DFT results

formula & symmetry & functional & remark & magnetic moment per formula unit [μB] \\
\hline
tetragonal Ni$_{3}$Pd$_{5}$Cu$_{4}$ & P4/mmm, #123 & DFT (PBEsol) & the magnetic order is undecided & 0.00 \\
ReO3-type aluminum fluoride & - & r2SCAN meta-GGA & - & 0.00 \\
tetragonal FeCu$_{3}$Al$_{4}$ & P4/mmm, #123 & r2SCAN meta-GGA & - & 0.00 \\
rhombohedral LiGa$_{2}$SbO$_{6}$ & R3, #146 & DFT (PBE) & - & 0.00 \\
monoclinic RuGe$_{2}$ & C2/m, #12 & r2SCAN meta-GGA & - & 0.00 \\
Li3PuN3 & I4/mmm & r2SCAN meta-GGA & - & 1.00 \\
tetragonal rhenium disilicide (ReSi$_{2}$) & I4/mmm, #139 & r2SCAN meta-GGA & - & 0.00 \\
cubic LiCaTiH$_{6}$ & F$\bar{4}$3m, #216 & r2SCAN meta-GGA & another spin order may be lower & 1.00 \\
cubic LaTa$_{3}$ & Fm$\bar{3}$m, #225 & r2SCAN meta-GGA & - & 0.00 \\
alpha-Zn3P2 & P42/nmc & r2SCAN meta-GGA & - & 0.00 \\
orthorhombic PrUTe$_{6}$ & Amm2, #38 & r2SCAN+D4 & 4f moments left out; the magnetic order is undecided & 2.76 \\
cubic Ca$_{2}$ZrMnO$_{6}$ & Fm$\bar{3}$m, #225 & MS-B86bl & not the ground state & 3.0 \\
monoclinic Cu$_{2}$SnBr$_{6}$ & C2, #5 & r2SCAN+rVV10 & - & 0.00 \\
orthorhombic RbIn$_{2}$Te$_{4}$ & Cmce, #64 & r2SCAN+rVV10 & - & 0.00 \\
orthorhombic Sr$_{2}$InAlO$_{5}$ & Pbcn, #60 & r2SCAN meta-GGA & - & 0.00 \\
CrNiB & C2/m & r2SCAN meta-GGA & - & 0.00 \\
orthorhombic Fe$_{4}$SbAs & Imma, #74 & SCAN+rVV10 & another spin order may be lower & 10.68 \\
Co3Pt & I4/mmm & r2SCAN meta-GGA & - & 6.26 \\
tetragonal K$_{4}$OCl$_{2}$ & I4/mmm, #139 & r2SCAN meta-GGA & - & 0.00 \\
CaBe2Ge2-type LaNi$_{2}$As$_{2}$ & - & r2SCAN meta-GGA & - & 0.00 \\
trigonal CuMn$_{2}$F$_{9}$ & P$\bar{3}$m1, #164 & r2SCAN+U & - & 6.0 \\
tetragonal Cu$_{2}$BeGeTe$_{4}$ & I$\bar{4}$, #82 & HSEsol & - & 0.00 \\
hexagonal Ti$_{3}$Co$_{3}$GeSi$_{2}$ & P$\bar{6}$, #174 & BLYP & - & 0.00 \\
tetragonal Nb$_{5}$Fe & P4/mmm, #123 & TASK & - & 0.47 \\
cubic copper(I) chloride (CuCl) & P$\bar{4}$3m, #215 & r2SCAN meta-GGA & - & 0.00 \\
tetragonal Dy$_{4}$SnSiS$_{2}$ & I$\bar{4}$m2, #119 & DFT (PBEsol) & another spin order may be lower & 19.09 \\
PuH2Cl & R-3m & r2SCAN+rVV10 & - & 0.00 \\
vulcanite copper monotelluride & Pmmn, #59 & rev-vdW-DF2 & - & 0.00 \\
CaGeO3 perovskite & Pnma & HSE06 hybrid DFT & - & 0.00 \\
V2Co21B6 & Fm-3m & r2SCAN meta-GGA & the magnetic order is undecided & 24.97 \\
tetragonal Ag$_{2}$CdO$_{4}$ & I4$_{1}$/amd, #141 & r2SCAN meta-GGA & - & 0.00 \\
tetragonal Ba$_{2}$CuIrO$_{6}$ & I4/m, #87 & r2SCAN meta-GGA & - & 0.00 \\